r²SCAN run on CeMgNi2As2 [P-3m1] finished: volume of the conventional unit cell (6 atoms) = 101.0 Å³
MACE-MPA-0 (machine-learned potential) run on rhombohedral Ga2InYO6 [R3] finished: volume of the conventional unit cell (hexagonal axes) = 351.4 Å³, number of atoms in the cell = 30, volume per atom = 11.71 Å³
PBE run on rhombohedral indium trifluoride [R-3c] finished: volume of the conventional unit cell (hexagonal axes) = 394.1 Å³, number of atoms in the cell = 24
PBEsol run on rhombohedral Be2KBO3Cl2 [R32] finished: volume of the conventional unit cell (hexagonal axes, Z = 3) = 439.1 Å³
r²SCAN run on tetragonal MnCrTe2 [P4/mmm] finished: volume of the conventional unit cell = 97.46 Å³, number of formula units Z = 1
PBEsol run on cubic NbZnLaSrO6 [F-43m] finished: volume of the conventional unit cell (Z = 4) = 506.1 Å³
PBEsol run on tetragonal Co2Lu2O3Se2 [I4/mmm] (remark: not the ground state) finished: volume of the conventional unit cell (18 atoms) = 258.9 Å³
PBEsol run on cubic GaCu3 [Pm-3m] finished: volume of the conventional unit cell (4 atoms) = 48.04 Å³, volume per atom = 12.01 Å³
r²SCAN run on rhombohedral Cr2CCl2 [R-3m] finished: volume of the conventional unit cell (hexagonal axes, 15 atoms) = 230.4 Å³
r²SCAN run on orthorhombic Zn5Ti2Si [Pbam] finished: volume of the conventional unit cell (16 atoms) = 228.3 Å³, volume per atom = 14.27 Å³
r²SCAN run on monoclinic K2Rb3CsF6 [C2/m] finished: volume of the conventional unit cell (Z = 2) = 527.8 Å³
r2SCAN+D3(BJ)-ATM run on LaLuO3 [Pnma] finished: volume of the conventional unit cell = 290.8 Å³, number of atoms in the cell = 20
r²SCAN run on monoclinic Ti5Se3S [Cm] finished: volume of the conventional unit cell = 319.9 Å³, number of formula units Z = 2
MACE-MPA-0 (machine-learned potential) run on rhombohedral GeSn6C [R3m] finished: volume of the conventional unit cell (hexagonal axes, 24 atoms) = 708.6 Å³, volume per atom = 29.52 Å³
r²SCAN run on Mn5Si3-type pentatitanium trisilicide finished: volume of the conventional unit cell (Z = 2) = 245.3 Å³
EAM (force field) run on rhombohedral Zr3Mg [R-3m] finished: volume of the conventional unit cell (hexagonal axes) = 272.6 Å³, number of formula units Z = 3, volume per atom = 22.71 Å³
r²SCAN run on Nb5V [Cmmm] finished: volume of the conventional unit cell = 207.4 Å³, number of atoms in the cell = 12
PBEsol run on orthorhombic Hg2BeSeTe2 [Imm2] finished: volume of the conventional unit cell = 333.4 Å³, number of formula units Z = 2
PBEsol run on orthorhombic magnesium titanium trioxide [Cmc21] finished: volume of the conventional unit cell = 205.4 Å³, number of formula units Z = 4
r²SCAN run on trigonal Lu2RbAsS2 [P-3m1] finished: volume of the conventional unit cell = 150.8 Å³, number of atoms in the cell = 6
PBE+D3(BJ) run on bulk Janus 3R-MoSSe finished: volume of the conventional unit cell (hexagonal axes, 9 atoms) = 164.4 Å³
r2SCAN+SOC run on hexagonal AlTi4MgC2 [P-6m2] finished: volume of the conventional unit cell (Z = 1) = 117.1 Å³
HSE06 run on tetragonal ZnAg2SiTe4 [I-4] finished: volume of the conventional unit cell = 481.5 Å³, number of formula units Z = 2
rSCAN run on trigonal dititanium carbide [P-31m] finished: volume of the conventional unit cell = 117.1 Å³, number of formula units Z = 3, volume per atom = 13.01 Å³